First-principles data

Within DSH, molybdite (molybdenum trioxide) (-0.8% biaxial strain in the (100) plane) is found to have a calculated energy gap of 3.73 eV. Experiment gives unstrained MoO3 (Pnma) an optical gap of 3.05 eV. Within r2SCAN+rVV10, Sn substituting for Sb in Li3SbS4 (I-42m) (1 in 8) is found to have an energy of substitution of 0.72 eV. Within r2SCAN+rVV10 with HSE06 band edges, a rhombohedral ScCl3(0001)/hexagonal ZnO(0001)A stack is found to have a hole barrier from ScCl3 into ZnO of -0.41 eV and an electron barrier from ZnO into ScCl3 of 2.22 eV. Within r2SCAN, Ni4ZnSi (nickel zinc silicide) (C2/m, no. 12) is found to have a 3d-projected electron count per Ni site in the occupied bands of 9.0, a centre of gravity of the occupied Ni 3d states with respect to the Fermi energy of -1.96 eV, a 3d-projected electron count per Zn site in the occupied bands of 10, a centre of gravity of the occupied Zn 3d states with respect to the Fermi energy of -7.47 eV, a 3p-projected electron count per Si site in the occupied bands of 3.1 and a centre of gravity of the occupied Si 3p states with respect to the Fermi energy of -5.31 eV. The (100) surface of CaRhSi (calcium rhodium silicide) (P4/nmm, no. 129) (10.2 Å film) was studied in HSE06, where its work function φ equals 3.43 eV. amorphous hafnium titanium lanthanum oxide (Ti/(Hf+Ti+La) = 0.2, La/(Hf+Ti+La) = 0.17) was studied in r2SCAN+rVV10 (remark: a learned potential made the glass), where its Cahill-Pohl minimum thermal conductivity at 300 K equals 0.89 W/(m K), its Cahill-Pohl minimum thermal conductivity at high temperature equals 0.98 W/(m K), its longitudinal wave velocity equals 4.77 km/s and its transverse acoustic velocity equals 2.46 km/s. hexagonal zinc selenide was studied in HSE06, where its calculated smallest direct band-gap energy E_g,dir equals 2.38 eV, its volumetric mass density equals 5.17 g/cc and its ΔE vs. competing phases equals -536 meV per atom. In experiments on it, the band gap is 2.8 eV (wurtzite, 0 K, direct) and the density is 5.26 g/cm³ (wurtzite, 300 K). Al3Ir2NiTi2Hf (Amm2, no. 38) was studied in r2SCAN, where its real part of the relative permittivity at 633 nm equals 2.8 and its imaginary part of the dielectric function at 633 nm equals 26. LiMnF4·H2O (Pnma, no. 62) was studied in r2SCAN+U and HSE06, where its electronic part of the relative permittivity (ε_el) equals 2.30, its ε_ion equals 4.13, its n equals 1.52, its birefringence magnitude equals 0.036, its sub-bandgap reflectance equals 0.042 and its α_el equals 6.37 Å³ per formula unit. Within HSE06, Cr on Al's site in Ca2Al2O5 (Ima2) (site 4a at 0 0 0.49) is found to have a zero-phonon line (ZPL) for hole capture at q = -1 of 4.24 eV, a d_FC (hole capture, initial charge state -1) of 1.80 eV, a mean phonon energy E_ph for capture of a hole by the -1 charge state of 60 meV, a Huang–Rhys factor (lower bound) for hole capture in the -1 charge state of 30.0, a crossing-point barrier for nonradiative multiphonon hole capture by the center in charge state -1 of 0.83 eV and an emission peak energy for radiative hole capture in charge state -1 of 2.44 eV. A fluorine-on-tellurium substitution in In3AgP2Te2 (P-4m2, no. 115) was studied in r2SCAN+rVV10 with HSE06 band edges (remark: further charges may be stable), where its transition level (+1/-1) above E_v equals 0.67 eV and its transition level (+1/-1) below E_c equals 0.06 eV. CuMn2As2O8 (P-1, no. 2) was studied in HSE06, where its calculated smallest direct band-gap energy E_g,dir equals 2.80 eV.